Calculations on CrPSeS3 (C2/m) with r2SCAN+rVV10 yield a principal component of the electric field gradient at the selenium site of 37.6 ×10²¹ V/m² and a selenium electric field gradient (EFG) asymmetry parameter of 0.23.

Calculations on MgHf2Pd3 (P4/mmm) with r²SCAN yield a principal component of the electric field gradient at the magnesium site of -0.24 ×10²¹ V/m², a magnesium electric field gradient (EFG) asymmetry parameter of 0.00, a Mg quadrupolar coupling constant CQ (absolute value) of 1.18 MHz, a position of the highest-frequency peak in the magnesium NQR spectrum of 0.353 MHz, a principal component of the electric field gradient at the hafnium site of 0.29 ×10²¹ V/m² and a hafnium electric field gradient (EFG) asymmetry parameter of 0.00.

Calculations on SrLaMg2 (P4/mmm) with r²SCAN yield a principal component of the electric field gradient at the lanthanum site of 6.34 ×10²¹ V/m², a lanthanum electric field gradient (EFG) asymmetry parameter of 0.00, a La quadrupolar coupling constant CQ (absolute value) of 31.6 MHz and a position of the highest-frequency peak in the lanthanum NQR spectrum of 6.76 MHz.

With r²SCAN, we obtain for Sr2ScHO3 (P4/nmm) a principal component of the electric field gradient at the scandium site of 5.68 ×10²¹ V/m², a scandium electric field gradient (EFG) asymmetry parameter of 0.00, a Sc quadrupolar coupling constant CQ (absolute value) of 30.2 MHz, a position of the highest-frequency peak in the scandium NQR spectrum of 6.47 MHz, a principal component of the electric field gradient at the hydrogen site of 0.149 ×10²¹ V/m² and a hydrogen electric field gradient (EFG) asymmetry parameter of 0.00.

With r²SCAN, we obtain for Ta3CoAl2N (Fd-3m) a principal component of the electric field gradient at the tantalum site of -9.82 ×10²¹ V/m², a tantalum electric field gradient (EFG) asymmetry parameter of 0.99, a Ta quadrupolar coupling constant CQ (absolute value) of 753 MHz, a position of the highest-frequency peak in the tantalum NQR spectrum of 144 MHz, a principal component of the electric field gradient at the cobalt site of -4.65 ×10²¹ V/m² and a cobalt electric field gradient (EFG) asymmetry parameter of 0.03.

With r²SCAN, we obtain for Ca2PdAuN (P4/mmm) a principal component of the electric field gradient at the calcium site of -6.50 ×10²¹ V/m², a calcium electric field gradient (EFG) asymmetry parameter of 0.17, a Ca quadrupolar coupling constant CQ (absolute value) of 6.42 MHz, a position of the highest-frequency peak in the calcium NQR spectrum of 1.37 MHz, a principal component of the electric field gradient at the nitrogen site of 2.56 ×10²¹ V/m² and a nitrogen electric field gradient (EFG) asymmetry parameter of 0.00.

With r²SCAN, we obtain for Ti2Pd9Zn (P4/mmm) a principal component of the electric field gradient at the titanium site of 0.06 ×10²¹ V/m², a titanium electric field gradient (EFG) asymmetry parameter of 0.00, a Ti quadrupolar coupling constant CQ (absolute value) of 0.378 MHz, a position of the highest-frequency peak in the titanium NQR spectrum of 0.081 MHz, a principal component of the electric field gradient at the zinc site of 0.78 ×10²¹ V/m² and a zinc electric field gradient (EFG) asymmetry parameter of 0.00.

With r2SCAN+rVV10, we obtain for La8AsTe4S3 (R-3m) a principal component of the electric field gradient at the arsenic site of 0.50 ×10²¹ V/m², an arsenic electric field gradient (EFG) asymmetry parameter of 0.00, an As quadrupolar coupling constant CQ (absolute value) of 3.78 MHz, a position of the highest-frequency peak in the arsenic NQR spectrum of 1.89 MHz, a principal component of the electric field gradient at the sulfur site of 0.27 ×10²¹ V/m² and a sulfur electric field gradient (EFG) asymmetry parameter of 0.54.